Simulation summary

compound & symmetry & case & theory & remark & result \\
\hline
ordered Al$_2$Si$_{1.5}$Ge$_{0.5}$O$_7$ & R$\bar{3}$m, #166 & on the lattice of Sc4Si3GeO14 & r2SCAN meta-GGA & - & theoretical minimum direct band gap 3.437 eV \\
Sr$_3$InO & Pm$\bar{3}$m, #221 & - & r2SCAN meta-GGA & - & lowest zone-center optical phonon frequency (negative if imaginary) 86.35 cm^-1 \\
CrVS$_3$ & P2$_1$/m, #11 & - & r2SCAN meta-GGA & - & dE_g/dP 1.4 meV/GPa; theoretical derivative of the band gap with respect to ln V -0.09 eV; theoretical change in the smallest direct energy gap per unit volumetric strain -0.18 eV; volume dependence of the magnetic moment, ∂ln m/∂ln V 0.39; inverse volume compressibility 69.0 GPa \\
ZrSe$_2$ (zirconium diselenide) & R$\bar{3}$m, #166 & - & r²SCAN+D3(BJ) & - & atomic volume 26.2 Å³ per atom \\
ScPd$_8$Sb$_2$ & C2/m, #12 & - & r2SCAN meta-GGA & - & ρλ product along the least favorable axis 31.1 ×10⁻¹⁶ Ω m² \\
InGa$_2$Sn & P4/mmm, #123 & - & r2SCAN meta-GGA & - & Fermi-level DOS projected onto In 5s orbitals (per eV per In atom) 0.15; Fermi-level DOS projected onto In 5p orbitals (per eV per In atom) 0.23; Fermi-level DOS projected onto Ga 4s orbitals (per eV per Ga atom) 0.12; Fermi-level DOS projected onto Ga 4p orbitals (per eV per Ga atom) 0.29; Fermi-level DOS projected onto Sn 5s orbitals (per eV per Sn atom) 0.096; Fermi-level DOS projected onto Sn 5p orbitals (per eV per Sn atom) 0.40 \\
monoclinic Dy2O3 & C2/m & O vacancy, site 4i at 0.03 0 0.66 & r²SCAN with HSE06 band edges & 4f levels left out & (−1/−2) level relative to the valence band maximum 5.37 eV; (−1/−2) level's depth below the conduction band minimum 0.19 eV \\
FeCo$_7$Ir$_2$ & P$\bar{1}$, #2 & - & r2SCAN meta-GGA & - & theoretical bandgap energy 0.00 eV \\